Calculated properties

monoclinic KTlO (potassium thallium oxide) (space group C2/m, no. 12)
functional: r²SCAN + SOC
undoped Seebeck coefficient (900 K): -532 μV/K

cubic AuCr2Te4 (gold chromium telluride) (space group Fd-3m, no. 227)
functional: r²SCAN + SOC
orbital moments (spins along a, Au): 0.024 μB
orbital moments (spins along a, Cr): 0.004 μB
orbital moments (spins along a, Te): 0.003 μB

cubic intermetallic Ba4Cu (space group Pm-3m, no. 221)
functional: r²SCAN
energy above hull: 57 meV/atom
cohesive energy: 2.37 eV/atom
density: 3.66 g/cm³

Ta2Si(101) on TaON(111)
functional: r²SCAN+rVV10
shortest distance across: 1.91 Å
interface dipole: -0.50 eV